Calculated properties

[hybrid DFT (HSE06)] BiInSe2 (R3m): calculated smallest direct gap = 0.61 eV, calculated energy gap including spin-orbit interaction = 0.20 eV, calculated lowest direct energy gap with spin–orbit effects = 0.20 eV
[r2SCAN+rVV10] amorphous Ge24Te44Se32 (remark: a learned potential made the glass): ε(0) = 16.2
[r2SCAN+rVV10] UO2(H2AsO4)2·H2O (C2/c): single-crystal elastic constant C44 = 13.8 GPa, single-crystal elastic constant C55 = 35.9 GPa, single-crystal elastic constant C66 = 13.3 GPa, single-crystal elastic constant C15 = -9.3 GPa, single-crystal elastic constant C25 = 8.4 GPa, single-crystal elastic constant C35 = -12.3 GPa
[r2SCAN+rVV10] PoSe (P1): smallest selenium–selenium separation d_min = 2.42 Å, d_NN(Po–Se) = 2.78 Å
[hybrid DFT (HSE06)] LuAgMgTe3 (R3m): calculated bandgap = 2.03 eV
[DFT (r2SCAN)] Ag4RhF7 (F-43m): electron density-of-states effective mass = 1.4 m0, conduction band effective density of states N_c at 300 K = 4e+19 per cm³, energy distance from the lowest conduction band to the next = 1.98 eV, hole eff. mass = 17 m0, valence band DOS mass = 30 m0, effective density of states in the valence band at 300 K = 4.2e+21 per cm³
[r2SCAN+U] TlNiAlF6 (P312): modulus of the Ni atomic spin moment with SO coupling = 1.75 μB, total spin mag. moment incl. SO coupling = 2.00 μB per formula unit
[DFT (r2SCAN)] AgBi2SbO6 (R3) (remark: signs depend on the cell's orientation): Pockels tensor component r13 = 7.85 pm/V, Pockels tensor component r51 = 6.04 pm/V, Pockels tensor component r33 = 5.87 pm/V, Pockels tensor component r22 = 4.58 pm/V, Pockels tensor component r11 = -2.63 pm/V, Pockels tensor component r41 = -2.44 pm/V